Computed values

crystal, space group, functional, result
Mg2HfO4, Fd-3m, r²SCAN, unit cell volume (56 atoms) 636.7 Å³; volume per atom 11.37 Å³
CsCdAuS2, Cmme, revPBE, unit cell volume (20 atoms) 648.2 Å³